| formula | symmetry | system | theory | remark | atomic volume [Å^3/atom] |
|---|---|---|---|---|---|
| C1 Ta1 Zr1 | No. 156 | - | HSE06 | - | 15.2 |
| Al3 O7 Sr1 Y1 | No. 35 | - | r²SCAN | - | 12.9 |
| Hg2 Mg1 Mn2 Te5 | No. 44 | - | r²SCAN | not the ground state | 33.7 |
| Cs2KIrCl6 | Fm-3m | - | r²SCAN+rVV10 | - | 29.2 |
| C9H16O5Si2 | No. 15 | - | r²SCAN+rVV10 | - | 8.5 |
| As1 Ga1 In1 Sb1 | No. 129 | - | HSE06 | - | 23.2 |
| Ca2Pd2Cu | C2/c | - | r²SCAN | - | 20.5 |
| Ag1 O8 Pu1 Sc2 | No. 12 | - | r²SCAN | - | 12.8 |
| Al1 In1 N2 | No. 31 | - | SCAN+rVV10 | - | 12.6 |
| Rb2Na3TlI6 | C2/m | - | r²SCAN+rVV10 | - | 39.1 |
| SiCl4 | I-43m | - | r²SCAN+D3(BJ) | doubtful: two programs disagree under rev-vdW-DF2 | 32.4 |
| In4GaAs3Sb2 | R3m | +1% biaxial strain in the (11-20) plane | r²SCAN+rVV10 | - | 29.9 |